First-principles data

[r²SCAN+rVV10] C18H20Ag2N4O6S2 (No. 2): mean Ag Bader volume = 21.8 Å³, mean C Bader volume = 9.3 Å³, mean O Bader volume = 18.2 Å³, mean N Bader volume = 13.5 Å³, mean H Bader volume = 6.1 Å³, mean S Bader volume = 5.7 Å³